Calculated properties

Crystal  Symmetry  Functional  Remark  Result
V2WMoSi4  Pmm2  DFT (PBEsol)  -  theoretical density 7.468 g/cc; mean nearest-neighbour (NN) spacing 2.517 Å; lattice parameter a 2.992 Å; unit-cell edge length b 7.537 Å; c 4.870 Å; ⟨d_NN⟩ (W site, 12-fold coordination) 2.718 Å
glassy zirconium titanium hafnium oxide (Ti/(Zr+Ti+Hf) = 0.39, Hf/(Zr+Ti+Hf) = 0.1)  -  r2SCAN+rVV10  a learned potential made the glass  mass per unit volume 5.35 g/cc